{"compound": "CuPd5Mg4", "space_group": "P4/mmm", "method": "DFT (r2SCAN)", "field gradient Vzz (Cu) [×10²¹ V/m²]": 1.52, "field gradient's asymmetry (Cu)": 0.00, "quadrupole coupling size (Cu) [MHz]": 8.06, "highest NQR line (Cu) [MHz]": 4.03}
{"compound": "CuY4O7", "space_group": "C2/m", "method": "DFT (r2SCAN)", "field gradient Vzz (Cu) [×10²¹ V/m²]": -1.64, "field gradient's asymmetry (Cu)": 0.18, "quadrupole coupling size (Cu) [MHz]": 8.73, "highest NQR line (Cu) [MHz]": 4.39}
{"compound": "Sr2MgZn2Sn2(PO4)4", "space_group": "P1", "method": "DFT (r2SCAN)", "field gradient Vzz (Mg) [×10²¹ V/m²]": 1.80, "field gradient's asymmetry (Mg)": 0.79, "quadrupole coupling size (Mg) [MHz]": 8.66, "highest NQR line (Mg) [MHz]": 2.37}
{"compound": "CsCuCdO2", "space_group": "P2/c", "method": "DFT (r2SCAN)", "field gradient Vzz (Cs) [×10²¹ V/m²]": -7.57, "field gradient's asymmetry (Cs)": 0.96, "quadrupole coupling size (Cs) [MHz]": 0.628, "highest NQR line (Cs) [MHz]": 0.121, "field gradient Vzz (Cu) [×10²¹ V/m²]": -9.98, "field gradient's asymmetry (Cu)": 0.22}
{"compound": "SrZr4(AsO4)6", "space_group": "R-3", "method": "DFT (r2SCAN)", "field gradient Vzz (Sr) [×10²¹ V/m²]": -12.0, "field gradient's asymmetry (Sr)": 0.00, "quadrupole coupling size (Sr) [MHz]": 88.8, "highest NQR line (Sr) [MHz]": 14.8, "field gradient Vzz (As) [×10²¹ V/m²]": -2.01, "field gradient's asymmetry (As)": 0.70}
{"compound": "TlMnVBr6", "space_group": "C2", "method": "r2SCAN+U+rVV10", "field gradient Vzz (V) [×10²¹ V/m²]": 6.21, "field gradient's asymmetry (V)": 0.90, "quadrupole coupling size (V) [MHz]": 7.81, "highest NQR line (V) [MHz]": 1.53}
{"compound": "CaSiF6·2H2O", "space_group": "P21/c", "method": "DFT (r2SCAN)", "field gradient Vzz (Ca) [×10²¹ V/m²]": -1.24, "field gradient's asymmetry (Ca)": 0.73, "quadrupole coupling size (Ca) [MHz]": 1.22, "highest NQR line (Ca) [MHz]": 0.247, "field gradient Vzz (Si) [×10²¹ V/m²]": 0.43, "field gradient's asymmetry (Si)": 0.57}
{"compound": "Al3Rh2FeTi3", "space_group": "P-62m", "method": "DFT (r2SCAN)", "field gradient Vzz (Ti) [×10²¹ V/m²]": 2.91, "field gradient's asymmetry (Ti)": 0.37, "quadrupole coupling size (Ti) [MHz]": 17.4, "highest NQR line (Ti) [MHz]": 3.68, "field gradient Vzz (Fe) [×10²¹ V/m²]": 3.29, "field gradient's asymmetry (Fe)": 0.01}
{"compound": "NbCaLi2F8", "space_group": "I-4", "method": "DFT (r2SCAN)", "field gradient Vzz (Ca) [×10²¹ V/m²]": -1.58, "field gradient's asymmetry (Ca)": 0.00, "quadrupole coupling size (Ca) [MHz]": 1.56, "highest NQR line (Ca) [MHz]": 0.335, "field gradient Vzz (Nb) [×10²¹ V/m²]": 13.6, "field gradient's asymmetry (Nb)": 0.00}
{"compound": "GaLiP2Se6", "space_group": "P-31c", "method": "r2SCAN+rVV10", "field gradient Vzz (Li) [×10²¹ V/m²]": -0.023, "field gradient's asymmetry (Li)": 0.00, "quadrupole coupling size (Li) [MHz]": 0.022, "highest NQR line (Li) [MHz]": 0.011, "field gradient Vzz (Ga) [×10²¹ V/m²]": -0.91, "field gradient's asymmetry (Ga)": 0.00}
{"compound": "RuNb2Si2", "space_group": "C2/m", "method": "DFT (r2SCAN)", "field gradient Vzz (Ru) [×10²¹ V/m²]": 3.76, "field gradient's asymmetry (Ru)": 0.43, "quadrupole coupling size (Ru) [MHz]": 41.8, "highest NQR line (Ru) [MHz]": 12.1}
{"compound": "GaScAg2Se4", "space_group": "I-4", "method": "r2SCAN+rVV10", "field gradient Vzz (Sc) [×10²¹ V/m²]": -1.28, "field gradient's asymmetry (Sc)": 0.00, "quadrupole coupling size (Sc) [MHz]": 6.82, "highest NQR line (Sc) [MHz]": 1.46, "field gradient Vzz (Ga) [×10²¹ V/m²]": -0.30, "field gradient's asymmetry (Ga)": 0.00}
{"compound": "Hf6C3O2N", "space_group": "C2/m", "method": "DFT (r2SCAN)", "field gradient Vzz (O) [×10²¹ V/m²]": -0.92, "field gradient's asymmetry (O)": 0.28, "quadrupole coupling size (O) [MHz]": 0.570, "highest NQR line (O) [MHz]": 0.169, "field gradient Vzz (N) [×10²¹ V/m²]": -0.84, "field gradient's asymmetry (N)": 0.25}
{"compound": "NiMn3Zr2", "space_group": "R-3m", "method": "DFT (r2SCAN)", "field gradient Vzz (Zr) [×10²¹ V/m²]": -3.28, "field gradient's asymmetry (Zr)": 0.00, "quadrupole coupling size (Zr) [MHz]": 14.0, "highest NQR line (Zr) [MHz]": 4.19, "field gradient Vzz (Mn) [×10²¹ V/m²]": -3.23, "field gradient's asymmetry (Mn)": 0.02}
{"compound": "LiO2", "space_group": "Immm", "method": "DFT (r2SCAN)", "field gradient Vzz (Li) [×10²¹ V/m²]": -0.07, "field gradient's asymmetry (Li)": 0.66, "quadrupole coupling size (Li) [MHz]": 0.072, "highest NQR line (Li) [MHz]": 0.039, "field gradient Vzz (O) [×10²¹ V/m²]": 22.3, "field gradient's asymmetry (O)": 0.87}
{"compound": "Pt2Rh3Cr", "space_group": "Cmmm", "method": "DFT (r2SCAN)", "field gradient Vzz (Cr) [×10²¹ V/m²]": -0.78, "field gradient's asymmetry (Cr)": 0.52, "quadrupole coupling size (Cr) [MHz]": 2.84, "highest NQR line (Cr) [MHz]": 1.49}
{"compound": "RbKHg2Br6", "space_group": "R3", "method": "r2SCAN+rVV10", "field gradient Vzz (Rb) [×10²¹ V/m²]": 2.28, "field gradient's asymmetry (Rb)": 0.00, "quadrupole coupling size (Rb) [MHz]": 7.35, "highest NQR line (Rb) [MHz]": 3.67, "field gradient Vzz (K) [×10²¹ V/m²]": 0.90, "field gradient's asymmetry (K)": 0.00}
{"compound": "PrRhIn5", "space_group": "P4/mmm", "method": "DFT (r2SCAN)", "field gradient Vzz (Rh) [×10²¹ V/m²]": -0.48, "field gradient's asymmetry (Rh)": 0.00}
{"compound": "Ga2Ir2ScLa", "space_group": "P-3m1", "method": "DFT (r2SCAN)", "field gradient Vzz (La) [×10²¹ V/m²]": -12.6, "field gradient's asymmetry (La)": 0.00, "quadrupole coupling size (La) [MHz]": 62.5, "highest NQR line (La) [MHz]": 13.4, "field gradient Vzz (Sc) [×10²¹ V/m²]": 0.19, "field gradient's asymmetry (Sc)": 0.00}
{"compound": "Cr2Ni9Cu", "space_group": "P4/mmm", "method": "DFT (r2SCAN)", "field gradient Vzz (Cr) [×10²¹ V/m²]": 0.13, "field gradient's asymmetry (Cr)": 0.00, "quadrupole coupling size (Cr) [MHz]": 0.456, "highest NQR line (Cr) [MHz]": 0.228, "field gradient Vzz (Cu) [×10²¹ V/m²]": 0.51, "field gradient's asymmetry (Cu)": 0.00}
{"compound": "PdNiZnO4", "space_group": "Imma", "method": "r2SCAN+U", "field gradient Vzz (Zn) [×10²¹ V/m²]": -3.80, "field gradient's asymmetry (Zn)": 0.61, "quadrupole coupling size (Zn) [MHz]": 11.2, "highest NQR line (Zn) [MHz]": 3.16, "field gradient Vzz (Ni) [×10²¹ V/m²]": 5.75, "field gradient's asymmetry (Ni)": 0.11}
{"compound": "PuGeI6", "space_group": "C2/m", "method": "r2SCAN+rVV10", "field gradient Vzz (Ge) [×10²¹ V/m²]": 3.95, "field gradient's asymmetry (Ge)": 0.48, "quadrupole coupling size (Ge) [MHz]": 18.7, "highest NQR line (Ge) [MHz]": 3.06}
{"compound": "Os2NiLa6Br3", "space_group": "C2/m", "method": "r2SCAN+rVV10", "field gradient Vzz (Ni) [×10²¹ V/m²]": -4.08, "field gradient's asymmetry (Ni)": 0.05, "quadrupole coupling size (Ni) [MHz]": 16.0, "highest NQR line (Ni) [MHz]": 8.00}
{"compound": "InMg3Te4", "space_group": "I-42m", "method": "r2SCAN+rVV10", "field gradient Vzz (In) [×10²¹ V/m²]": -0.13, "field gradient's asymmetry (In)": 0.00, "quadrupole coupling size (In) [MHz]": 2.47, "highest NQR line (In) [MHz]": 0.412, "field gradient Vzz (Te) [×10²¹ V/m²]": 12.5, "field gradient's asymmetry (Te)": 0.20}
{"compound": "RaCuScS3", "space_group": "Cmcm", "method": "DFT (r2SCAN)", "field gradient Vzz (Ra) [×10²¹ V/m²]": 18.3, "field gradient's asymmetry (Ra)": 0.46, "field gradient Vzz (Cu) [×10²¹ V/m²]": -0.74, "field gradient's asymmetry (Cu)": 0.14, "quadrupole coupling size (Cu) [MHz]": 3.92, "highest NQR line (Cu) [MHz]": 1.97}
{"compound": "HfSc2S4", "space_group": "Cmmm", "method": "DFT (r2SCAN)", "field gradient Vzz (Sc) [×10²¹ V/m²]": -0.92, "field gradient's asymmetry (Sc)": 0.36, "quadrupole coupling size (Sc) [MHz]": 4.89, "highest NQR line (Sc) [MHz]": 1.03, "field gradient Vzz (Hf) [×10²¹ V/m²]": -3.54, "field gradient's asymmetry (Hf)": 0.29}
{"compound": "C9H7NaO7", "space_group": "P-1", "method": "r2SCAN+rVV10", "field gradient Vzz (Na) [×10²¹ V/m²]": -0.66, "field gradient's asymmetry (Na)": 0.51, "quadrupole coupling size (Na) [MHz]": 1.66, "highest NQR line (Na) [MHz]": 0.866}
{"compound": "Ta2V3Si4", "space_group": "P21/c", "method": "DFT (r2SCAN)", "field gradient Vzz (Ta) [×10²¹ V/m²]": 4.87, "field gradient's asymmetry (Ta)": 0.58, "quadrupole coupling size (Ta) [MHz]": 373, "highest NQR line (Ta) [MHz]": 77.2}
{"compound": "FeCa2SrH8", "space_group": "P-3m1", "method": "DFT (r2SCAN)", "field gradient Vzz (Sr) [×10²¹ V/m²]": -1.76, "field gradient's asymmetry (Sr)": 0.00, "quadrupole coupling size (Sr) [MHz]": 13.0, "highest NQR line (Sr) [MHz]": 2.16, "field gradient Vzz (Ca) [×10²¹ V/m²]": -0.12, "field gradient's asymmetry (Ca)": 0.00}
{"compound": "InAu2Dy2", "space_group": "P4/mbm", "method": "DFT (r2SCAN)", "field gradient Vzz (In) [×10²¹ V/m²]": 7.00, "field gradient's asymmetry (In)": 0.00, "quadrupole coupling size (In) [MHz]": 131, "highest NQR line (In) [MHz]": 21.8}
{"compound": "Tl2SeBr6", "space_group": "P21/c", "method": "r2SCAN+rVV10", "field gradient Vzz (Tl) [×10²¹ V/m²]": 4.25, "field gradient's asymmetry (Tl)": 0.34, "field gradient Vzz (Se) [×10²¹ V/m²]": 0.49, "field gradient's asymmetry (Se)": 0.28}
{"compound": "L12 Pt3Hf", "method": "DFT (r2SCAN)", "field gradient Vzz (Hf) [×10²¹ V/m²]": 0.00}